First-principles data

Formula	Symmetry	Theory	Result
cubic Bi₄Au₃La₃	I4̄3d	HSEsol	unit cell volume 1077 Å³; number of atoms in the cell 40
orthorhombic Mo₂WNbTa₂	Cmmm	HSE12s	cell volume 198.3 Å³; number of formula units Z 2
CoNiFe2	Imm2	PBEsol	conventional cell volume (Z = 2) 85.13 Å³
rhombohedral In₃B₂AsSb₄	R3m	r2SCAN	unit-cell volume (hexagonal axes, Z = 3) 804.6 Å³; volume per atom 26.82 Å³